Simulation summary

Crystal & Space group & Functional & Result \\
\hline
SnInCaSr & F$\bar{4}$3m & r2SCAN & mean Sr Bader volume 20.6 Å^3; mean Ca Bader volume 16.2 Å^3; mean In Bader volume 40.5 Å^3; mean Sn Bader volume 46.0 Å^3 \\
Sn$_{3}$Rh$_{4}$ScLa$_{2}$ & P$\bar{4}$m2 & r2SCAN & mean La Bader volume 22.8 Å^3; mean Sc Bader volume 11.9 Å^3; mean Rh Bader volume 23.6 Å^3; mean Sn Bader volume 21.8 Å^3 \\
Y3Ga4Ge2 & C2/m & r2SCAN & mean Y Bader volume 16.7 Å^3; mean Ga Bader volume 21.6 Å^3; mean Ge Bader volume 25.2 Å^3 \\
MoFe2Ni & I-4m2 & r2SCAN & mean Mo Bader volume 14.0 Å^3; mean Fe Bader volume 11.3 Å^3; mean Ni Bader volume 12.1 Å^3 \\
Ga$_{2}$IrRh$_{4}$Cr & P4/mmm & r2SCAN & mean Cr Bader volume 9.7 Å^3; mean Rh Bader volume 15.3 Å^3; mean Ir Bader volume 16.6 Å^3; mean Ga Bader volume 11.0 Å^3 \\
Fe$_{3}$SbP$_{6}$O$_{24}$ & R3 & r2SCAN+U & mean Fe Bader volume 7.3 Å^3; mean Sb Bader volume 8.3 Å^3; mean P Bader volume 2.8 Å^3; mean O Bader volume 16.1 Å^3 \\
C12H13Fe2NO6S2 & P-1 & r2SCAN+rVV10 & mean N Bader volume 10.3 Å^3; mean H Bader volume 6.9 Å^3; mean Fe Bader volume 9.5 Å^3; mean C Bader volume 9.2 Å^3; mean O Bader volume 20.0 Å^3; mean S Bader volume 22.3 Å^3 \\
C11H14BrNO2 & P-1 & r2SCAN+rVV10 & mean C Bader volume 9.3 Å^3; mean H Bader volume 5.8 Å^3; mean O Bader volume 16.1 Å^3; mean N Bader volume 12.2 Å^3; mean Br Bader volume 36.5 Å^3 \\
Co$_{2}$Y$_{7}$Se$_{2}$ & Imm2 & r2SCAN & mean Y Bader volume 20.3 Å^3; mean Co Bader volume 33.8 Å^3; mean Se Bader volume 32.1 Å^3 \\
RbCdI$_{3}$·H$_{2}$O & Cc & r2SCAN+rVV10 & mean Rb Bader volume 29.6 Å^3; mean Cd Bader volume 22.4 Å^3; mean O Bader volume 20.2 Å^3; mean H Bader volume 2.9 Å^3; mean I Bader volume 51.9 Å^3 \\
Cr$_{2}$MnAg$_{2}$S$_{6}$ & C2/m & r2SCAN & mean Ag Bader volume 26.7 Å^3; mean Mn Bader volume 9.1 Å^3; mean Cr Bader volume 9.5 Å^3; mean S Bader volume 24.0 Å^3 \\
InAu$_{2}$Ag$_{3}$ & C2/c & r2SCAN & mean Ag Bader volume 16.9 Å^3; mean Au Bader volume 20.7 Å^3; mean In Bader volume 17.1 Å^3 \\
BiBaSb & Cmcm & r2SCAN+rVV10 & mean Ba Bader volume 28.3 Å^3; mean Bi Bader volume 40.4 Å^3; mean Sb Bader volume 38.9 Å^3 \\
Zn$_{2}$AgCo & P4/mmm & r2SCAN & mean Co Bader volume 12.6 Å^3; mean Ag Bader volume 17.4 Å^3; mean Zn Bader volume 12.4 Å^3 \\
La$_{6}$AsP$_{5}$ & C2/m & r2SCAN+rVV10 & mean La Bader volume 22.5 Å^3; mean As Bader volume 34.8 Å^3; mean P Bader volume 33.2 Å^3 \\
CsCaCO$_{3}$F & P$\bar{6}$2m & r2SCAN & mean Cs Bader volume 32.0 Å^3; mean Ca Bader volume 11.9 Å^3; mean C Bader volume 3.5 Å^3; mean O Bader volume 15.6 Å^3; mean F Bader volume 17.3 Å^3 \\